Mo₂SeS₃(0001) slab (space group P6̄m2), S termination above Mo, S, S, Mo, S and S, from the bulk band edges by r²SCAN+rVV10 => surface IP 5.44 eV
Na₅BrI₄(110) slab (space group I4/mmm), 12.7-Å-thick slab by HISS+SOC => surface IP 6.67 eV
KNCO(112̄0) slab (space group R3m), 12.5-Å-thick slab by DFT-HSE06 => surface IP 6.54 eV
Cs2(NO3)Cl (space group Pnma), (011) surface by r²SCAN+rVV10 => surface IP 5.73 eV
BaBi₂O₆(101̄0) slab (space group P3̄1m), a half layer of BaO₂ termination above Bi, from the bulk band edges by DFT-HSE06 => surface IP 7.48 eV
Ba5Se4S (space group Immm), (010) surface, ending in Ba5Se4S over Ba5Se4S, from the bulk band edges by r²SCAN+rVV10 => surface IP 4.61 eV
beta-GeTe(311) slab, a half layer of Te termination above Ge, from the bulk band edges by r²SCAN+rVV10 => surface IP 4.43 eV
Ge₅Si₁₁(001) slab (space group Cm), Ge termination above Ge and Ge, from the bulk band edges by DFT-HSE06 => surface IP 4.74 eV